{"compound": "CrMo2VN4", "space_group": "P-6m2", "system": "W_Mo, substituted fraction x = 1/8", "method": "HSE03", "density of states within about 0.4 eV of the Fermi level [states/eV per atom]": 0.384}
{"compound": "CoLaSeO6", "space_group": "P312", "method": "HSE06 hybrid DFT", "calculated least direct gap [eV]": 4.31, "calculated band gap with spin-orbit coupling [eV]": 4.28}
{"compound": "In2IrO6", "space_group": "P42/mnm", "method": "r2SCAN meta-GGA", "electrons per atom (filled shells, O 2p)": 4.8, "band centre from the valence band top (filled shells, O 2p) [eV]": -3.16}
{"compound": "AlNiRuHf", "space_group": "F-43m", "method": "DFT-LDA", "lowest optical phonon at the zone centre (negative if imaginary) [cm⁻¹]": 191.8}
{"compound": "La2CoAuN", "space_group": "P4/mmm", "method": "r2SCAN meta-GGA", "electrons per atom (filled shells, La 5d)": 2.1, "band centre from the Fermi level (filled shells, La 5d) [eV]": -2.60, "electrons per atom (filled shells, La 4f)": 0.2, "band centre from the Fermi level (filled shells, La 4f) [eV]": -2.25, "electrons per atom (filled shells, Co 3d)": 7.6, "band centre from the Fermi level (filled shells, Co 3d) [eV]": -2.30}
{"compound": "Al6Ge5", "space_group": "R-3c", "method": "r2SCAN meta-GGA", "specific heat at 300 K [J/(g K)]": 0.480}
{"compound": "InPdTi2", "space_group": "P4/mmm", "method": "r2SCAN meta-GGA", "unscreened plasma energy of free electrons [eV]": 3.57, "least unscreened plasma energy over polarisations [eV]": 2.60, "lowest plasmon [eV]": 12.44, "sunlight absorbed by an opaque piece [%]": 45, "daylight through a 10 nm film [%]": 24, "width of hyperbolic range [eV]": 0.00}
{"compound": "SrLaMgTaO6", "space_group": "Pc", "system": "N on O's site, site 2a at 0.5 0.03 0.71", "method": "r2SCAN with HSE06 band edges", "remark": "further charges may be stable", "transition level above valence band (+3/+2) [eV]": 1.08, "transition level below conduction band (+3/+2) [eV]": 4.72, "transition level above valence band (+2/0) [eV]": 1.71, "transition level below conduction band (+2/0) [eV]": 4.09, "transition level above valence band (0/-1) [eV]": 2.09, "transition level below conduction band (0/-1) [eV]": 3.71}
{"compound": "chalcopyrite ZnSiP2", "space_group": "I-42d", "system": "P vacancy", "method": "HSE06 hybrid DFT", "transition level above valence band (+1/0) [eV]": 0.94, "transition level below conduction band (+1/0) [eV]": 1.05, "transition level above valence band (0/-1) [eV]": 1.17, "transition level below conduction band (0/-1) [eV]": 0.82}
{"compound": "InGaAs2", "space_group": "I-42d", "method": "r2SCAN+SOC", "remark": "The undoped crystal's own electrons and holes change the coefficient by 10 μV/K or more up to 10¹⁸ per cm³ at 600 K and up to 10¹⁹ at 900 K, and the second set's often at heavier doping and lower temperature too. Those values, of which some even have their sign reversed, hang on the gap, and on giving electrons and holes the same relaxation time. r2SCAN usually makes a gap too narrow. HSE06 gives these bands a gap of 0.80 eV", "undoped carriers of each sign (300 K) [per cm³]": 3e+14, "undoped carriers of each sign (600 K) [per cm³]": 6.8e+16, "undoped carriers of each sign (900 K) [per cm³]": 5.8e+17}
{"compound": "In2AlCrO6", "space_group": "R3", "system": "at 300 K", "method": "r2SCAN+U", "lattice thermal conductivity [W/(m K)]": 13, "isotopically pure lattice thermal conductivity [W/(m K)]": 13, "lattice thermal conductivity in 100 nm grains [W/(m K)]": 6.3, "lattice thermal diffusivity [mm²/s]": 4.5, "isochoric heat capacity [MJ/(m³ K)]": 2.90, "heat capacity weighted anharmonic linewidth percent of frequency": 1.4}
{"compound": "Au6TiSc5", "space_group": "Immm", "method": "r2SCAN meta-GGA", "site moments (Ti) [μB]": 1.46}
{"compound": "Ag2Mg3La2", "space_group": "C2/m", "method": "r2SCAN meta-GGA", "plasma frequency [eV]": 3.28, "rms Fermi velocity [×10⁵ m/s]": 4.10, "resistivity times mean free path [×10⁻¹⁶ Ω m²]": 20.2, "lowest plasma frequency [eV]": 2.42, "highest plasma frequency [eV]": 4.16, "resistivity times mean free path along best axis [×10⁻¹⁶ Ω m²]": 13.8}
{"compound": "Ca2NAt", "space_group": "P6_3/mmc", "method": "r2SCAN shifted to the HSE06 gap+SOC", "calculated onset above band gap [eV]": 1.15, "onset of direct absorption at 10 per μm [eV]": 3.26, "direct absorption at 589 nm [per μm]": 0.62, "efficiency of an ideal solar cell 0.5 μm thick by direct absorption [%]": 14.3}
{"compound": "Nb2AlC(0001) grown on Sb2Se3(101)", "method": "r2SCAN+rVV10", "remark": "this method failed a lab check: work of separation", "work of separation [J/m²]": 3.07}
{"compound": "Cu(001) on OsO2(101) (rutile structure)", "method": "r2SCAN+rVV10", "work of separation [J/m²]": 1.99, "work of adhesion (at most twice the metal's surface energy) [J/m²]": 1.99, "contact angle [degrees]": 91, "spacing [Å]": 1.64}
{"compound": "TaFrB2O6", "space_group": "Pmn2_1", "method": "r2SCAN meta-GGA", "hydrostatic bulk modulus [GPa]": 99.7}
{"compound": "Ga2Zn4Ti3", "space_group": "C2/m", "method": "r2SCAN meta-GGA", "mean interband ε2 from 800 to 2500 nm": 30}
{"compound": "Ge3N4", "space_group": "P31c", "system": "holes", "method": "HSE06+SOC", "Seebeck coefficient at 600 K (doping 1e+18 per cm³) [μV/K]": 694, "Seebeck coefficient at 600 K (doping 1e+19 per cm³) [μV/K]": 496, "Seebeck coefficient at 600 K (doping 1e+20 per cm³) [μV/K]": 295, "Seebeck coefficient at 600 K (doping 1e+21 per cm³) [μV/K]": 80}
{"compound": "Ru2NiZr2Hf", "space_group": "I4mm", "method": "DFT (PBEsol)", "formation energy [eV per atom]": -0.6}
{"compound": "Pt4Pd4Rh", "space_group": "I4/mmm", "method": "r2SCAN meta-GGA", "colour CIELAB (L*)": 89, "colour CIELAB (a*)": 1, "colour CIELAB (b*)": 4, "colour CIELAB (C*)": 4}
{"compound": "Ga2CdSiN4", "space_group": "I-42m", "system": "at a pressure of 10 GPa", "method": "DD-RSH-CAM", "calculated band gap [eV]": 3.6}
{"compound": "ZnPt2Fe", "space_group": "P4/mmm", "system": "ε_biax = +2.4% in the (001) plane, all other strains zero", "method": "SOGGA", "density of states within about 0.2 eV of the Fermi level [states/eV per atom]": 0.480, "mean Fermi velocity [10⁵ m/s]": 5.407, "spin polarisation near the Fermi level [%]": -42.84, "largest spin moment on one atom [μB]": 3.040, "orbital moment of the most magnetic element [μB]": 0.066, "energy relative to the unstrained cell [meV/atom]": 22.27}
{"compound": "lithium orthotantalate (Li3TaO4)", "space_group": "I-42m", "method": "r2SCAN meta-GGA", "lowest optical phonon at the zone centre (negative if imaginary) [cm⁻¹]": 251.2, "mean electronic relative permittivity": 2.950, "long-wavelength refractive index (mean over directions)": 1.718, "birefringence (extraordinary less ordinary index)": -0.012}